## In2TeSe (P6_3mc, hexagonal)
PET-OMAD-S+D3(BJ) (machine-learned potential) results
cell volume: 241.3 Å³
number of formula units Z: 2
volume per atom: 30.16 Å³

## GaCo5Zr2B2 (P4/mbm, tetragonal)
r2SCAN meta-GGA results
cell volume: 229.8 Å³
number of atoms in the cell: 20
volume per atom: 11.49 Å³

## Ag2ZnGeS3Te (Cm)
DFT (PBEsol) results
cell volume (Z = 2): 362.7 Å³

## Pt2ZrSi3 (I4/mmm, tetragonal)
DFT (PBEsol) results
cell volume: 387.5 Å³
number of formula units Z: 4

## Cu3NaO2 (R-3m, rhombohedral)
DFT (PBEsol) results
cell volume (hexagonal axes, 18 atoms): 257.5 Å³

## SnHf2Ba3O9 (P-3m1, trigonal)
DFT (PBEsol) results
cell volume: 213.8 Å³
number of formula units Z: 1

## Ni2LuGe2 (I4/mmm, tetragonal)
rVV10 results
cell volume: 161.0 Å³
number of formula units Z: 2
volume per atom: 16.10 Å³

## InNaF4 (R-3m, rhombohedral)
SevenNet-0 (machine-learned potential) results
cell volume (hexagonal axes, 18 atoms): 240.9 Å³
volume per atom: 13.39 Å³

## Sr3P4 (Fdd2)
DFT (PBEsol) results
cell volume (Z = 8): 1411 Å³

## NbTa3CuNa3O12 (R3, rhombohedral)
r2SCAN meta-GGA results
cell volume (hexagonal axes, 60 atoms): 694.8 Å³
volume per atom: 11.58 Å³

## RuGe (Pnma, orthorhombic)
HSE06 hybrid DFT results
cell volume (Z = 4): 115.7 Å³
volume per atom: 14.46 Å³

## Hf2NiS4 (Fd-3m, cubic)
r2SCAN meta-GGA results
cell volume: 1063 Å³
number of atoms in the cell: 56

## nickel trifluoride (NiF3) (Pm-3m, cubic)
r2SCAN meta-GGA results
cell volume: 50.52 Å³
number of atoms in the cell: 4

## Mo3KO8 (C2/c, monoclinic)
r2SCAN+U results
cell volume: 829.9 Å³
number of formula units Z: 4

## EuPd2Sb2 (P4/nmm)
r2SCAN meta-GGA results
cell volume (Z = 2): 229.4 Å³

## CuBaS4 (P4/m, tetragonal)
r2SCAN+rVV10 results
cell volume (6 atoms): 152.9 Å³

## Ca4Bi2O (I4/mmm)
optB88-vdW results
cell volume (14 atoms): 377.8 Å³
volume per atom: 26.98 Å³

## omega-zirconium (P6/mmm, hexagonal)
DFT (PBEsol) results
cell volume (3 atoms): 66.32 Å³
volume per atom: 22.11 Å³

## SnGeS2 (R-3m, rhombohedral)
DFT (PBE) results
cell volume (hexagonal axes): 268.7 Å³
number of formula units Z: 3

## MgCaPH (R-3m, rhombohedral)
HSE03 results
cell volume (hexagonal axes, Z = 6): 445.6 Å³

## gamma-molybdenum monocarbide
r2SCAN meta-GGA results
cell volume: 20.68 Å³
number of atoms in the cell: 2
volume per atom: 10.34 Å³

## Cu2TaZr (Pmma, orthorhombic)
PET-OMat-S (machine-learned potential) results
cell volume (8 atoms): 130.1 Å³

## PbKCsSe2 (C2/m, monoclinic)
r2SCAN+rVV10 results
cell volume (Z = 4): 780.8 Å³

## NiAs-type magnesium selenide
r2SCAN+rVV10 results
cell volume (4 atoms): 81.40 Å³
volume per atom: 20.35 Å³

## Li2EuGeS4 (I-42m)
r2SCANh results
cell volume (Z = 2): 329.8 Å³
volume per atom: 20.61 Å³

## rock salt strontium oxide
DFT-LDA results
cell volume (Z = 4): 129.6 Å³

## Nb5Sb (Cmmm, orthorhombic)
HSE06 hybrid DFT results
cell volume (12 atoms): 219.1 Å³

## AsBi5 (Cm, monoclinic)
rVV10 results
cell volume (Z = 2): 426.0 Å³

## silicon telluride (Si2Te3) (R-3m, rhombohedral)
rev-vdW-DF2 results
cell volume (hexagonal axes): 391.4 Å³
number of atoms in the cell: 15

## ZrSr2O2Se2 (I4/mmm, tetragonal)
HSE06 hybrid DFT results
cell volume (14 atoms): 287.1 Å³
volume per atom: 20.51 Å³

## KAg3MnC6N6 (P312, trigonal)
r2SCAN meta-GGA results
cell volume: 324.7 Å³
number of formula units Z: 1

## B4 zinc oxide
r2SCAN0 results
cell volume: 46.60 Å³
number of formula units Z: 2